{"compound": "TiW", "space_group": "C2/m", "method": "r²SCAN, intrinsic part, bands filled at 300 K", "remark": "without its moments", "σ_SH (r2SCAN, spin ∥ spin current) [ħ/e S/cm]": 272, "r2SCAN SHC [ħ/e S/cm]": -383}